[PET-OMat-S (machine-learned potential)] VCo3Pd2 in C2/m: unit cell volume = 151.8 Å³, number of atoms in the cell = 12, volume per atom = 12.65 Å³
[DFT (r2SCAN)] TaW3Mo8 in Cmmm: volume of the conventional unit cell = 381.1 Å³, number of formula units Z = 2, volume per atom = 15.88 Å³
[PET-MAD-S 1.6 (machine-learned potential)] MoTi3C4 in I4/mmm: unit cell volume (16 atoms) = 162.8 Å³, volume per atom = 10.18 Å³
[PBE+D4] Na3As-type Rb3As in P63/mmc: unit cell volume (Z = 2) = 359.0 Å³
[PET-OMAD-S (machine-learned potential)] W3Mo5 in Im-3m: volume of the unit cell = 247.5 Å³, number of atoms in the cell = 16
[hybrid DFT (HSE06)] Y5Ta2O12 in C2/m: conventional cell volume = 506.9 Å³, number of atoms in the cell = 38
[DFT (r2SCAN)] Gd2Ni2Ga in Immm: unit cell volume = 187.3 Å³, number of atoms in the cell = 10
[hybrid DFT (HSE06)] Cu2Ga2Ge in P-3m1: volume of the unit cell (Z = 1) = 79.85 Å³
[rev-vdW-DF2] Hf2ZrTiS8 in Pm: cell volume (12 atoms) = 255.6 Å³, volume per atom = 21.30 Å³
[r²SCAN-L] Fe6AlSi in P4/mmm: cell volume V = 93.25 Å³, number of formula units Z = 1
[DFT (r2SCAN)] Cu3AuZn in C2/c: volume of the unit cell = 263.0 Å³, number of atoms in the cell = 20
[revPBE] TiO2 in P42/nmc: unit cell volume = 63.83 Å³, number of atoms in the cell = 6, volume per atom = 10.64 Å³
[DFT (r2SCAN)] Fe2Pd6Al in Fmmm: cell volume V (36 atoms) = 516.6 Å³, volume per atom = 14.35 Å³
[MACE-MPA-0+D3(BJ) (machine-learned potential)] RbNaPtH2 in R3m: unit cell volume (hexagonal axes, 15 atoms) = 349.2 Å³, volume per atom = 23.28 Å³
[hybrid DFT (HSE06)] Cu3PoS3Cl in R3m: unit-cell volume (hexagonal axes, Z = 3) = 503.8 Å³
[DFT (r2SCAN)] Ca8Mg2NiPt in P-4m2: unit cell volume (48 atoms) = 1481 Å³
[DFT (PBEsol)] AlGa6As7 in R3m: cell volume V (hexagonal axes, Z = 3) = 954.4 Å³, volume per atom = 22.72 Å³
[PET-OMat-S (machine-learned potential)] Hg8S5Se3 in P3m1: cell volume V = 454.3 Å³, number of atoms in the cell = 16
[r²SCAN+rVV10] GaAl(H2S)BrCl5·H2O in P-1: cell volume V (Z = 2) = 582.1 Å³, volume per atom = 20.79 Å³
[DFT (r2SCAN)] LaHfPd6 in Fm-3m: volume of the unit cell = 544.6 Å³, number of formula units Z = 4
[hybrid DFT (HSE06)] rocksalt indium(II) selenide in Fm-3m: unit cell volume (8 atoms) = 201.7 Å³
[DFT (PBE)] gamma′-Fe4N in Pm-3m: volume of the conventional unit cell (5 atoms) = 54.45 Å³
[DFT (PBE)] Ta2CrSi6 in C222: volume of the conventional unit cell = 249.6 Å³, number of atoms in the cell = 18
[DFT (r2SCAN)] NiO (nickel monoxide) in R-3m: volume of the conventional unit cell (hexagonal axes) = 54.08 Å³, number of formula units Z = 3
[PET-OMat-S (machine-learned potential)] TaMn4Rh in F-43m: volume of the conventional unit cell = 300.9 Å³, number of formula units Z = 4
[SOGGA] TaRu2Co in Pmm2: unit-cell volume = 106.8 Å³, number of atoms in the cell = 8
[rigid-ion Morse (force field)] high-temperature barium metagermanate: unit cell volume = 352.3 Å³, number of atoms in the cell = 20, volume per atom = 17.62 Å³
[DFT (PBEsol)] Sc4AlN5 in I4/m: unit cell volume (20 atoms) = 212.9 Å³
[DFT (r2SCAN)] HgScAlSiO6 in C2: unit cell volume (40 atoms) = 483.6 Å³
[r²SCAN+SOC] LaAgSi in I4_1md: unit cell volume = 286.0 Å³, number of formula units Z = 4, volume per atom = 23.83 Å³
[DFT (PBEsol)] Ga4Al4N7As in Cm: volume of the unit cell (32 atoms) = 387.3 Å³
[PET-MAD-S 1.6 (machine-learned potential)] ZrPd5Ag2 in I4/mmm: conventional cell volume (Z = 2) = 258.8 Å³